formula	symmetry	functional	energy of mixing from Mo and W in the Im-3m structure [meV/atom]
Mo₃W	Fm3̄m	EAM (force field)	1.707